Calculated properties

CaDyScSe₄ (Pnma) | r2SCAN, Reuss's bound at 300 K | B_R (300 K, r2SCAN) 57.1 GPa
chalcopyrite zinc tin diphosphide (I4̄2d) | r2SCAN, Reuss's bound at 300 K | B_R (300 K, r2SCAN) 71.5 GPa; vs experimental value: bulk modulus = 69.4 GPa (chalcopyrite, 298 K)
Zn₃CoFe₈O₁₆ (P4̄m2) | r2SCAN, Reuss's bound at 300 K | B_R (300 K, r2SCAN) 176.4 GPa